Calculated properties

compound; space group; functional; result
ordered CuAsS1.5Te0.5Se; Cm; DFT (PBE); cell volume (20 atoms) 518.1 Å³
CaBe2Ge2; P4/nmm; DFT (r2SCAN); unit-cell volume (10 atoms) 158.5 Å³